Computed values

Crystal & Space group & Functional & Result \\
\hline
orthorhombic YAgSi & No. 62 & PET-MAD-S 1.6 (machine-learned potential) & unit cell volume 240.2 Å³; number of atoms in the cell 12 \\
tetragonal Ta$_2$ZrC$_3$ & No. 139 & PET-MAD-S 1.6 (machine-learned potential) & unit cell volume (Z = 2) 140.6 Å³ \\
tetragonal MoRu & No. 123 & LDA & unit cell volume 28.04 Å³; number of formula units Z 1; volume per atom 14.02 Å³ \\
orthorhombic WMo$_3$ & No. 65 & SevenNet-l3i5 (machine-learned potential) & volume of the unit cell 127.9 Å³; number of atoms in the cell 8 \\